First-principles data

InSnBi in #160 | r²SCAN+rVV10 | bulk modulus B: 33 GPa
Cs<sub>2</sub>Ba<sub>3</sub>Ag<sub>3</sub>Au<sub>15</sub> in #160 | r²SCAN+rVV10 | bulk modulus B: 40 GPa
K<sub>2</sub>Te<sub>2</sub>O<sub>5</sub> in #14 | r²SCAN | bulk modulus B: 32 GPa
KAl(SeO<sub>4</sub>)<sub>2</sub> in #147 | r²SCAN | bulk modulus B: 28 GPa
Ca2Rh2AsP in Pmc21 | r²SCAN | bulk modulus B: 91 GPa
SeS in C2 | r²SCAN+rVV10 | bulk modulus B: 13 GPa
KAu3Ga4 in P4/mmm | r²SCAN+rVV10 | bulk modulus B: 67 GPa
C<sub>24</sub>H<sub>20</sub>FeN<sub>10</sub>O<sub>2</sub> in #2 | r²SCAN+rVV10 | bulk modulus B: 17 GPa
Na3WO4Cl in P4/nmm | r²SCAN | bulk modulus B: 40 GPa
CsNaPuCl<sub>6</sub> in #163 | r²SCAN+rVV10 | bulk modulus B: 12 GPa
W<sub>2</sub>B in #63 | r²SCAN | bulk modulus B: 342 GPa
Ti<sub>3</sub>Ru<sub>2</sub>Pt in #123 | r²SCAN | bulk modulus B: 221 GPa